r2SCAN+rVV10 run on Y2BaSe4 (space group #62) finished: a-axis hole effective mass = 0.35 m0, m*_h,∥c = 1.4 m0, m*_h,b = 2.1 m0
r2SCAN meta-GGA run on BiBO3 (space group R3m) finished: effective hole mass parallel to the ab plane = 1.1 m0, m*_h,∥c = 5.3 m0